Calculated properties

Task: estimate the DFT-r2SCAN result for PdPt2 (I4/mmm).
Answer: energy above the ground-state hull 14 meV atom⁻¹, cohesive energy 5.17 eV atom⁻¹, density of states at the Fermi energy 1.55 per eV per atom, band-structure Sommerfeld coefficient γ_band 10.98 mJ/(mol K²), calculated density 18.13 g/cm^3 and ΔEf with SOC -0.028 eV atom⁻¹